r²SCAN predicts that PrPS [Pnma] (at 600 K) has an a-axis lattice thermal conductivity of a single 100 nm grain of 2.3 W/m-K, a lattice thermal conductivity κ_L of an individual 100 nm crystallite along the b axis of 3.2 W/m-K and an intragrain lattice thermal conductivity along c for a grain size of 100 nm of 1.2 W/m-K.

r2SCAN+U predicts that VTaO4 [I4_1md] (at T = 600 K) has a phonon frequency at which cumulative κ_lat reaches 50% of the total of 70 cm⁻¹ and a phonon frequency at which cumulative κ_lat reaches 90% of the total of 245 cm⁻¹.

r2SCAN+rVV10 gives cubic thallium bromide (110)/β-ZrMo2O8(001) an ideal work of separation of 0.449 J/m^2, a minimum distance across the interface d_min of 2.75 Å and an interface dipole (ID) of -0.402 eV.

r2SCAN+rVV10 predicts that Sr3As4 [Fdd2] (at T = 600 K) has a median phonon MFP for thermal transport of 16 nm, a v_median of heat-carrying phonons of 2.1 km s⁻¹ and a median lifetime of heat-carrying phonons of 6.6 ps.